Simulation summary

With DFT (r2SCAN), we obtain for W76B24 glass (remark: a learned potential made the glass) a ρ of 17.0 g/cm3.